Computed values

Within r2SCAN+rVV10 with HSE06 band edges, a Se antisite on the W site (Se_W) in Se4Te2W3 (space group #187) (site 1a at 0 0 0) is found to have a ZPL of the conduction-band-to-defect transition (initial charge state +1) of 0.63 eV, a lattice relaxation energy for electron capture by the +1 charge state of 0.16 eV, a mean phonon energy ħω for electron capture at q = +1 of 10 meV, a Huang–Rhys factor (lower bound) for electron capture in the +1 charge state of 16.5, a classical barrier for nonradiative electron capture in the +1 charge state of 0.33 eV and an emission peak energy for radiative electron capture in charge state +1 of 0.46 eV.
Na incorporated on the Ba sublattice (Na_Ba) in barium monotelluride (BaTe) (space group #194) was studied in r2SCAN+rVV10 with HSE06 band edges (remark: further charges may be stable), where its ZPL of the conduction-band-to-defect transition (initial charge state 0) equals 1.81 eV, its lattice relaxation energy for electron capture by the 0 charge state equals 0.35 eV, its mean phonon energy ħω for electron capture at q = 0 equals 13 meV, its Huang–Rhys factor (lower bound) for electron capture in the 0 charge state equals 26.6, its classical barrier for nonradiative electron capture in the 0 charge state equals 1.51 eV and its emission peak energy for radiative electron capture in charge state 0 equals 1.46 eV.